{"formula": "orthorhombic Ca3BiSb", "sg": "Pmmn, no. 59", "xc": "DFT-HSE06", "calculated least direct gap [eV]": 1.08, "calculated band gap with spin-orbit coupling [eV]": 0.82, "calculated least direct gap with spin-orbit coupling [eV]": 0.88}
{"formula": "tetragonal Li2HfTiIr2Sn2", "sg": "P-4m2, no. 115", "xc": "DFT-HSE06", "calculated least direct gap [eV]": 2.09, "calculated band gap with spin-orbit coupling [eV]": 1.73, "calculated least direct gap with spin-orbit coupling [eV]": 2.04}
{"formula": "monoclinic SrCoN3", "sg": "C2/m, no. 12", "case": "T = 300 K", "xc": "DFT-r2SCAN", "cubic forces at classical thermal displacements percent of harmonic": 18}
{"formula": "Mg7Zn3O10", "sg": "Pmmm", "xc": "DFT-r2SCAN", "volume [Å³/atom]": 9.4}
{"formula": "orthorhombic AgSbSe", "sg": "Pnma, no. 62", "xc": "r2SCAN+rVV10", "electron mass (along b) [m_e]": 0.20, "electron mass (along c) [m_e]": 0.42, "electron mass (along a) [m_e]": 1.0}
{"formula": "monoclinic Na2PbGeSe4", "sg": "Cm, no. 8", "xc": "SevenNet-l3i5 (machine-learned potential)", "volume [Å³/atom]": 26.7}
{"formula": "orthorhombic Cs4Mg3H10", "sg": "Cmce, no. 64", "case": "electrons", "xc": "HSE06 + SOC", "Seebeck coefficient at 900 K (doping 1e+18 per cm³) [μV/K]": -653, "Seebeck coefficient at 900 K (doping 1e+19 per cm³) [μV/K]": -456, "Seebeck coefficient at 900 K (doping 1e+20 per cm³) [μV/K]": -264, "Seebeck coefficient at 900 K (doping 1e+21 per cm³) [μV/K]": -104}
{"formula": "Rb2TeSe4", "sg": "C2/m", "case": "electrons", "xc": "r2SCAN + SOC", "remark": "The undoped crystal's own electrons and holes change the coefficient by 10 μV/K or more up to 10¹⁸ per cm³ at 900 K, and the second set's often at heavier doping and lower temperature too. Those values hang on the gap, and on giving electrons and holes the same relaxation time. r2SCAN usually makes a gap too narrow. HSE06 gives these bands a gap of 1.62 eV", "Seebeck coefficient at 300 K (doping 1e+18 per cm³) [μV/K]": -538, "Seebeck coefficient at 300 K (doping 1e+19 per cm³) [μV/K]": -340, "Seebeck coefficient at 300 K (doping 1e+20 per cm³) [μV/K]": -155, "Seebeck coefficient at 300 K (doping 1e+21 per cm³) [μV/K]": -57}
{"formula": "monoclinic GaVSe3", "sg": "P2_1/m, no. 11", "xc": "r2SCAN+rVV10", "hole mass (at 7° from the normal to the bc plane) [m_e]": 1.1, "hole mass (along b) [m_e]": 1.5, "hole mass (at 7° from c) [m_e]": 4.8}
{"formula": "YOF(01-12) [R-3m] on top of W(111) [Im-3m]", "xc": "r2SCAN+rVV10", "remark": "an idealized interface; this method failed its lab check", "inverse interface capacitance with relaxed ions [m²/F]": -1.3, "added equivalent oxide thickness with relaxed ions [Å]": -0.4}
{"formula": "cubic BaCuTiH6", "sg": "F-43m, no. 216", "xc": "AM05", "remark": "doubtful: it includes the strain energy of another functional's geometry", "formation energy [eV/atom]": 0.03}
{"formula": "monoclinic Ni5O8", "sg": "C2/m, no. 12", "xc": "PBEsol+U", "strongest infrared line [cm-1]": 625, "strongest infrared line's intensity [km/mol]": 1465, "total infrared intensity [km/mol]": 5395, "highest polar longitudinal frequency [cm-1]": 694}
{"formula": "rhombohedral Mg2Al17", "sg": "R-3m, no. 166", "xc": "DFT-r2SCAN", "states at the Fermi level per eV per atom of its element (Al 3p)": 0.27}
{"formula": "hexagonal Zr3GeN2", "sg": "P6_3/mmc, no. 194", "xc": "DFT-r2SCAN", "electrons per atom (filled shells, Zr 4d)": 2.7, "band centre from the Fermi level (filled shells, Zr 4d) [eV]": -3.40, "electrons per atom (filled shells, Ge 4s)": 1.4, "band centre from the Fermi level (filled shells, Ge 4s) [eV]": -8.91, "electrons per atom (filled shells, Ge 4p)": 2.8, "band centre from the Fermi level (filled shells, Ge 4p) [eV]": -3.18}
{"formula": "orthorhombic TiNbCN", "sg": "Pmm2, no. 25", "xc": "HISS", "calculated band gap [eV]": 0.00}
{"formula": "orthorhombic Li3GaSiO5", "sg": "Pna2_1, no. 33", "case": "T = 300 K", "xc": "DFT-r2SCAN", "median free path (heat carriers) [nm]": 76, "median speed (heat carriers) [km/s]": 3.6, "median lifetime (heat carriers) [ps]": 20}
{"formula": "orthorhombic LaBi3O4I4", "sg": "Amm2, no. 38", "xc": "r2SCAN+rVV10", "volume [Å³/atom]": 25.0}
{"formula": "monoclinic Pt2Ag3Au2", "sg": "C2/m, no. 12", "xc": "DFT-r2SCAN", "interband ε2 (0.5 eV)": 78, "interband ε2 (0.75 eV)": 39, "interband ε2 (1 eV)": 27, "interband ε2 (1.25 eV)": 22, "interband ε2 (1.5 eV)": 22, "interband ε2 (2 eV)": 17}
{"formula": "trigonal In5GaP4Sb2", "sg": "P3m1, no. 156", "xc": "DFT-r2SCAN", "lattice constant a [Å]": 4.272, "lattice constant c [Å]": 21.10}
{"formula": "orthorhombic IrTeBr", "sg": "Pmmn, no. 59", "xc": "DFT-PBEsol", "remark": "doubtful: it includes the strain energy of another functional's geometry", "formation energy [eV/atom]": -0.21}
{"formula": "Cd4LaY", "sg": "F-43m", "case": "on the lattice of Mg4LaY", "xc": "HSE03", "density of states within about 0.2 eV of the Fermi level [states/eV per atom]": 0.720}
{"formula": "tetragonal CaIr2Zn4", "sg": "I4/mmm, no. 139", "xc": "DFT-r2SCAN", "states at the Fermi level [per eV per atom]": 0.51}
{"formula": "monoclinic Cu2In", "sg": "C2/c, no. 15", "case": "+2.4% (010) biaxial strain", "xc": "HSE12s", "lowest optical phonon at the zone centre (negative if imaginary) [cm⁻¹]": 43.89}
{"formula": "YGaAl2N4", "sg": "C2/m", "xc": "TASK", "hole mass (harmonic mean over directions) [m_e]": 0.524}